Calculated properties

trigonal Nb2TiEuN4 (space group P-3m1, #164)
functional: PBEsol, quasi-harmonic to first order, at constant pressure
heat capacity at constant pressure at 300 K by PBEsol: 156.8 J/(mol K)

trigonal DyLi3Sb2 (space group P-3m1, #164)
functional: PBEsol, harmonic
vibrational entropy at 298 K by PBEsol: 189.6 J/(mol K)
lowest phonon among the waves that double the cell (negative if imaginary) by PBEsol: 43 cm⁻¹
highest phonon at Γ without the LO shift by PBEsol: 405 cm⁻¹
mean phonon frequency by PBEsol: 206 cm⁻¹
zero-point energy by PBEsol: 38.4 meV per atom
ratio of the lowest phonon gap's upper edge to its lower (1 if there is no gap) by PBEsol: 1.46